Calculated properties

Formula  System  Theory  Interlayer binding energy of the bilayer [J m⁻²]
AsGaSiTe  2D sheet, bilayer, 180° twist, Te on top of As  r2SCAN+D3(BJ)  0.170